DFT results

BaCuSn2 [Cmcm] by PBEsol + spin-orbit coupling => electrical resistivity at 300 K 37.0 μΩ-cm
hexagonal Rb2AgCuTe2 [P-6m2, hexagonal] by mBEEF => electron effective mass 0.10 m₀
cubic LuNbAl4 [F-43m, cubic] by DFT-PBEsol (remark: without LO-TO splitting) => top zone-centre optical mode 499 cm-1
CaRhAsO6 [P-31c] by DFT-r2SCAN => ΔE_f -1.62 eV per atom
monoclinic NaErO2 [C2/c, monoclinic], nitrogen-on-oxygen substitution (N_{O}), site 8f at 0.23 0.31 0.71, in the growth that favours it most by r2SCAN with HSE06 band edges => formation energy E_f of the defect with charge +2 for a Fermi level at the top of the valence band 0.02 eV, formation energy E_f of the defect with charge +1 for a Fermi level at the top of the valence band 0.61 eV, formation energy E_f of the defect with charge 0 for a Fermi level at the top of the valence band 1.91 eV, formation energy E_f of the defect with charge -1 for a Fermi level at the top of the valence band 4.41 eV
orthorhombic K2MgO2 [Ibam, orthorhombic] by DFT-HSE06 => calculated E_gap 4.25 eV
monoclinic CrMn4Ga [C2/m, monoclinic] by DFT-r2SCAN => elastic modulus c11 147 GPa, elastic modulus c12 66.3 GPa, elastic modulus c13 44.0 GPa, elastic modulus c22 122 GPa, elastic modulus c23 68.3 GPa, elastic modulus c33 149 GPa
Ta3CoAu2Zn6 [Cmmm] by DFT-PBEsol (remark: not the ground state) => net spin moment 0.09 μ_B/atom
tetragonal Au2CuSnTe4 [I-42m, tetragonal] by DFT-HSE06 => ΔE_f -0.15 eV per atom
Li4Ga3Si3O12Br sodalite by DFT-r2SCAN => electron Fröhlich coupling constant 2.11, E_b (electron polaron) 149 meV, conduction-band polaron mass 0.74 m₀, average ħω_LO 68 meV
monoclinic LaY3S6 [P2_1/m, monoclinic] by r2SCAN + spin-orbit coupling => Seebeck coefficient S of the undoped material at 900 K -83 μV/K
monoclinic Cs2Mn(AsO4)(CO3) [P2_1/m, monoclinic] by r2SCAN+U => energy above the ground-state hull 34 meV/atom, ρ 3.77 g cm⁻³
trigonal Eu2O2Cl [P-3m1, trigonal] by DFT-r2SCAN => net spin moment 2.60 μ_B/atom
beta-Zr2N2S by Boltzmann equation in r2SCAN => coherence fraction κ_C/(κ_P + κ_C) at 300 K from r2SCAN BTE calculations 0.73 %, ratio of maximum to minimum directional lattice thermal conductivity at 300 K from the Boltzmann transport equation with the r2SCAN functional 1.92, smallest principal value of the lattice thermal conductivity tensor at 300 K from the Boltzmann transport equation with r²SCAN 11.65 W/(m K), mean relative spectral width of the phonon modes at 300 K from Boltzmann transport theory at the r²SCAN level 0.81 %, κ_l,avg (300 K, phonon BTE, r2SCAN) 18.78 W/(m K)
AlGaAs2(112) [P-4m2] [zincblende (110)]/AlGaN2(100) [Pmc2_1] [wurtzite (11-20)] interface by r2SCAN+rVV10 with HSE06 band edges => valence band offset (AlGaAs2 relative to AlGaN2) 1.77 eV, conduction band offset (AlGaAs2 relative to AlGaN2) -0.87 eV
tetragonal Mn3Co5Ni2 [P4mm, tetragonal], iron-on-cobalt substitution (Fe_{Co}) (site 1 of 5), 20% Fe by DFT-r2SCAN (remark: not the ground state; doubtful) => spin polarization around the Fermi energy -45.56 %, net magnetic moment of the simulation cell (spin only) 21.38 μB